Po3AsP (space group P2/c) by r2SCAN+D3(BJ) => shortest distance from P to its first shell of neighbours 2.700 Å, longest distance from P to its first shell of neighbours 3.175 Å